Computed values

When monoclinic LiTl₃Te₂Se₆ (C2/m, monoclinic) is calculated with r2SCAN+rVV10 shifted to the HSE06 gap, the n∞ is 5.08, the electronic dielectric constant is 25.8, the refractive index at 589 nm is 4.83, the double refraction at long wavelengths is 0.578, the 589 nm birefringence is 0.793 and the direct optical absorption onset E_onset at 1 μm⁻¹ is 0.66 eV.